Calculated properties

## MoNi2Si2 [I4/mmm]
SevenNet-l3i5 (machine-learned potential) results
unit cell volume: 127.6 Å³
number of formula units Z: 2

## Ti3SiGe [Cmcm]
LDA results
unit-cell volume: 314.9 Å³
number of atoms in the cell: 20

## B2 ScRu [Pm-3m]
MS0 results
cell volume: 32.89 Å³
number of formula units Z: 1

## Fe3Pt2Pd [P4/mmm]
optPBE-vdW results
unit-cell volume: 84.57 Å³
number of atoms in the cell: 6
volume per atom: 14.10 Å³

## ScAu8Ga2 [P-1]
r2SCAN results
cell volume: 191.4 Å³
number of formula units Z: 1

## FePdNi [C2/m]
mBEEF results
volume of the conventional unit cell: 150.5 Å³
number of formula units Z: 4
volume per atom: 12.54 Å³

## RuIrCuAl [P4mm]
PBEsol results
cell volume V: 51.94 Å³
number of formula units Z: 1

## HgTe [P4_2/mnm]
r²SCAN+rVV10 results
unit cell volume: 296.0 Å³
number of formula units Z: 4

## AuPbSb [F-43m]
PET-OMAD-S (machine-learned potential) results
volume of the conventional unit cell (Z = 4): 322.5 Å³

## MgHfN2 [P-6]
r2SCAN results
cell volume V (Z = 3): 200.3 Å³

## AgCuIn2 [P4mm]
rev-vdW-DF2 results
cell volume (4 atoms): 79.83 Å³

## NaLiAu2Br4 [P2/m]
PBEsol results
volume of the unit cell: 235.6 Å³
number of atoms in the cell: 8